HSE06 hybrid DFT run on ordered Hf₀.₅Zr₀.₅O₂ (Pc, monoclinic), Ta_Hf-La_Hf associate, ordered alloy (remark: some electrons of La_Hf–Ta_Hf(-5) may be the host's own; La_Hf–Ta_Hf(-5) may not be converged; shallow levels aren't counted) finished: lowest stable charge = -5 e
r2SCAN+rVV10 run on trigonal NpZnBr₆ (P3̄1m, trigonal) finished: volume = 31.7 Å³/atom
r2SCAN meta-GGA run on tetragonal VK₁₈As₅S₂₄ (103) (P4̄, tetragonal) finished: surface energy = 0.24 J/m2
r2SCAN + spin-orbit coupling run on SrGa2O4 (Ama2) finished: valence spin splitting = 0.00 meV, conduction spin splitting = 0.00 meV